CaCu2P (I-4m2) was studied in GGA-PBEsol, where its unit cell volume equals 141.5 Å³ and its number of formula units Z equals 2.